Compound	Symmetry	Functional	Isochoric specific heat at 298 K [J/(g K)]
tetragonal F12 Np2 Sr1	I4/mcm	DFT (r2SCAN)	0.411